Simulation summary

With HSE06 hybrid DFT, we obtain for InGa6Sb4As3 (space group R3m) a calculated band-gap energy of 0.00 eV. Calculations on Sr₄Pd₃Ag (space group Pmm2, #25) with r2SCAN meta-GGA yield an interband contribution to ε_2 at 3 eV of 6.8 and an interband contribution to ε_2 at 5 eV of 3.1. With r2SCAN meta-GGA, we obtain for HfNb₂C₃ (space group P3̄m1, #164) (remark: metallic, and in good metals electrons carry most of the heat) an electronic thermal conductivity from the Wiedemann–Franz law at 300 K of 26 W/(m K), a Pugh's ratio B/G of 1.37, a longitudinal elastic wave velocity (v_l) of 7.75 km s⁻¹, a S-wave velocity V_S of 4.72 km s⁻¹, a Debye-averaged speed of sound of 5.21 km s⁻¹, a Debye temperature (Θ_D) of 684 K and a κ_min of 1.9 W/(m K). With HSE06 hybrid DFT, we obtain for a complex of substitutional C on the N site and substitutional Mg on the Si site (CN–MgSi) in β-silicon nitride (remark: C_N–Mg_Si(+3) can rearrange into a lower defect; C_N–Mg_Si can rearrange into a lower defect) a net spin magnetic moment m_s at defect charge +3 of 0 μ_B. Calculations on Ce(SeO₃)₂ (space group P2₁/c, #14) with HSE06 hybrid DFT yield a calculated band-gap energy of 2.63 eV. With r2SCAN meta-GGA, we obtain for TbZnPO (space group R-3m) a V/N of 16.5 A^3/atom. Calculations on In₃Ga₂F₉ (space group R3̄c, #167) with HSE06 hybrid DFT yield a calculated band-gap energy of 4.23 eV. With r2SCAN shifted to the HSE06 gap with spin–orbit coupling, we obtain for Cs₂LiBi (space group Cmcm, #63) a calculated energy difference ΔE (absorption onset minus band gap) of 0.30 eV, a photon energy at which the direct absorption coefficient reaches 10 μm⁻¹ of 1.75 eV, an α_dir(589 nm) of 26 per μm and an ideal solar cell efficiency for a 0.5 μm thick absorber with direct absorption only of 21.2 %. With HSE06 with spin–orbit coupling, we obtain for electron carriers in Ba₃Ag₂S₄ (space group C2/m, #12) a Seebeck coefficient (1e+18 cm⁻³ doping, 600 K) of -505 uV/K, a Seebeck coefficient (1e+19 cm⁻³ doping, 600 K) of -315 uV/K, a Seebeck coefficient (1e+20 cm⁻³ doping, 600 K) of -170 uV/K and a Seebeck coefficient (1e+21 cm⁻³ doping, 600 K) of -49 uV/K. Calculations on Sr₄Bi₂O (space group I4/mmm, #139) with r2SCAN with spin–orbit coupling (remark: The undoped crystal's own electrons and holes change the coefficient by 10 μV/K or more up to 10¹⁸ per cm³ at 900 K, and the second set's often at heavier doping and lower temperature too. Those values hang on the gap, and on giving electrons and holes the same relaxation time. r2SCAN usually makes a gap too narrow. HSE06 gives these bands a gap of 0.86 eV) yield an undoped conductivity σ along lattice vector a divided by scattering time τ at 600 K of 0.0030 ×10¹⁸ per Ω m s, an undoped conductivity σ along lattice vector a divided by scattering time τ at 900 K of 0.061 ×10¹⁸ per Ω m s, a conductivity-to-relaxation-time ratio (undoped, c direction, 600 K) of 0.00081 ×10¹⁸ per Ω m s and a conductivity-to-relaxation-time ratio (undoped, c direction, 900 K) of 0.018 ×10¹⁸ per Ω m s. With r2SCAN and r2SCAN+rVV10, we obtain for AsOF (space group Cc, #9) (remark: signs depend on the cell's orientation) an electronic EO coefficient r11^el of -0.97 pm/V, an electronic EO coefficient r62^el of 0.30 pm/V, an electronic EO coefficient r33^el of 0.01 pm/V, an electronic EO coefficient r53^el of -0.15 pm/V, an electronic EO coefficient r23^el of 0.33 pm/V and an electronic EO coefficient r42^el of 0.27 pm/V. With Boltzmann equation in the hybrid HSE06, we obtain for alpha-Zn3(PO4)2 (space group C2/c) (temperature: 300) an average κ_L at 300 K (HSE06, BTE) of 3.31 W/(m K), a smallest principal value of the HSE06 BTE lattice thermal conductivity tensor at 300 K of 2.60 W/(m K), a ratio of largest to smallest principal lattice thermal conductivity at 300 K from the phonon Boltzmann equation at the HSE06 level of 1.54, a HSE06 mean relative line width of the phonon modes at 300 K from the Peierls-Boltzmann equation of 2.53 % and an off-diagonal share of the lattice thermal conductivity at 300 K in an HSE06 BTE calculation of 8.51 %.